Calculated properties

BaAu11Sn (C2/m) by r²SCAN => shear modulus 17 GPa, Young's modulus 49 GPa
TiVSi4 (Amm2) by r²SCAN => shear modulus 105 GPa, Young's modulus 254 GPa
ThSiTe (I4/mmm) by r2SCAN+rVV10 => shear modulus 47 GPa, Young's modulus 119 GPa
BaPd7ClF15 (R3) by r²SCAN => shear modulus 26 GPa, Young's modulus 72 GPa
Y$_{4}$IrCd (F-43m) by r²SCAN => shear modulus 28 GPa, Young's modulus 72 GPa
Mg5Zn (Cm) by r²SCAN => shear modulus 19.0 GPa, Young's modulus 49.6 GPa, Poisson ratio 0.31, density 2.48 g/cm³, hydrostatic bulk modulus 43.0 GPa, universal anisotropy index 0.92
K$_{2}$Na$_{2}$TlHg$_{2}$VS$_{8}$ (P2) by r2SCAN+rVV10 => shear modulus 11 GPa, Young's modulus 29 GPa
AgCoScF6 (P-31c) by r2SCAN+U => shear modulus 15.3 GPa, Young's modulus 41.7 GPa, Poisson ratio 0.37, density 4.18 g/cm³, hydrostatic bulk modulus 42.7 GPa, universal anisotropy index 1.4
Ba2Mn2Fe7AlO16 (P2) by r2SCAN+U => shear modulus 47 GPa, Young's modulus 124 GPa
Bi2O2Se (I4/mmm) by r²SCAN => shear modulus 27 GPa, Young's modulus 74 GPa [experiment: Young's modulus = 59.9 GPa]
Lu24Cu7WO48 (P1) by r2SCAN+U => shear modulus 73 GPa, Young's modulus 191 GPa
Mo$_{3}$Al$_{2}$Si$_{4}$ (C2) by r²SCAN => shear modulus 147 GPa, Young's modulus 355 GPa
BaCuCrTe3 (P21/m) by r2SCAN+rVV10 => shear modulus 22.8 GPa, Young's modulus 57.8 GPa, Poisson ratio 0.27, density 6.25 g/cm³, hydrostatic bulk modulus 39.7 GPa, universal anisotropy index 1.9
Sr3Mg3Zn8 (Immm) by r²SCAN => shear modulus 25.1 GPa, Young's modulus 63.5 GPa, Poisson ratio 0.27, density 4.66 g/cm³, hydrostatic bulk modulus 45.0 GPa, universal anisotropy index 0.79
TiCo5Al4 (P4/mmm) by r²SCAN => shear modulus 123 GPa, Young's modulus 301 GPa, Poisson ratio 0.22, density 6.35 g/cm³, hydrostatic bulk modulus 178 GPa, universal anisotropy index 0.14
TmAcSc$_{2}$O$_{6}$ (Pmc2$_{1}$) by r²SCAN => shear modulus 84 GPa, Young's modulus 216 GPa
Zn3Fe8GaO16 (Pm) by r2SCAN+U => shear modulus 73.8 GPa, Young's modulus 195 GPa, Poisson ratio 0.32, density 5.35 g/cm³, hydrostatic bulk modulus 185 GPa, universal anisotropy index 0.32
Fe5AlB2 (I4/mcm) by r²SCAN => shear modulus 109 GPa, Young's modulus 270 GPa
Ti$_{3}$C$_{2}$O$_{2}$ (R-3m) by r2SCAN+rVV10 => shear modulus 62 GPa, Young's modulus 157 GPa
RhIrO4 (P-421m) by r²SCAN => shear modulus 108 GPa, Young's modulus 286 GPa
Ca$_{8}$Cu$_{3}$In$_{4}$N$_{5}$ (Immm) by r²SCAN => shear modulus 37.4 GPa, Young's modulus 94.2 GPa, Poisson ratio 0.26, density 4.43 g/cm³, hydrostatic bulk modulus 64.6 GPa, universal anisotropy index 0.24
Ca4ZrTi3Ge4O20 (P-1) by r²SCAN => shear modulus 62.2 GPa, Young's modulus 158 GPa, Poisson ratio 0.27, density 4.23 g/cm³, hydrostatic bulk modulus 108 GPa, universal anisotropy index 1.4
LaCu$_{5}$Ga$_{7}$ (Imm2) by r²SCAN => shear modulus 55.6 GPa, Young's modulus 141 GPa, Poisson ratio 0.27, density 7.90 g/cm³, hydrostatic bulk modulus 103 GPa, universal anisotropy index 0.07
Ba$_{2}$Al$_{2}$Sb$_{3}$ (C2/m) by r2SCAN+rVV10 => shear modulus 14.6 GPa, Young's modulus 38.5 GPa, Poisson ratio 0.32, density 4.97 g/cm³, hydrostatic bulk modulus 35.7 GPa, universal anisotropy index 1.8
Sr3AlO (Pm-3m) by r²SCAN => shear modulus 30 GPa, Young's modulus 74 GPa
TaW$_{7}$ (P4/mmm) by r²SCAN => shear modulus 147 GPa, Young's modulus 381 GPa
IrPd3Zn4 (P4/mmm) by r²SCAN => shear modulus 50.0 GPa, Young's modulus 137 GPa, Poisson ratio 0.37, density 11.6 g/cm³, hydrostatic bulk modulus 176 GPa, universal anisotropy index 6.1
LaAuZn2Si (Imm2) by r²SCAN => shear modulus 46.8 GPa, Young's modulus 121 GPa, Poisson ratio 0.29, density 8.48 g/cm³, hydrostatic bulk modulus 96.8 GPa, universal anisotropy index 0.43
Zr$_{3}$(AsO$_{4}$)$_{4}$(O$_{2}$)$_{2}$ (P-1) by r²SCAN => shear modulus 19.3 GPa, Young's modulus 49.1 GPa, Poisson ratio 0.27, density 3.42 g/cm³, hydrostatic bulk modulus 28.0 GPa, universal anisotropy index 3.6
Ti2TeS2 (P21/m) by r²SCAN => shear modulus 30.7 GPa, Young's modulus 75.9 GPa, Poisson ratio 0.24, density 4.40 g/cm³, hydrostatic bulk modulus 46.1 GPa, universal anisotropy index 0.90
ZrNiAl (P-62m) by r²SCAN => shear modulus 78 GPa, Young's modulus 198 GPa
TiPt$_{2}$Cu (I4/mmm) by r²SCAN => shear modulus 94.7 GPa, Young's modulus 249 GPa, Poisson ratio 0.32, density 14.6 g/cm³, hydrostatic bulk modulus 227 GPa, universal anisotropy index 0.86